First-principles data

r2SCAN on a learned potential's paths gives hydrogen vacancy (Va_H) diffusion in LiBr·H2O (Cmcm) (ion charge: 1, path: the easiest that leads in all three directions) an E_m (3D) of 0.96 eV.

r2SCAN+rVV10 on a learned potential's paths predicts that tellurium vacancy (Va_Te) diffusion in InZr2Te4 (P2/m) (path: the easiest that leads in all three directions) has an E_m (3D) of 2.77 eV.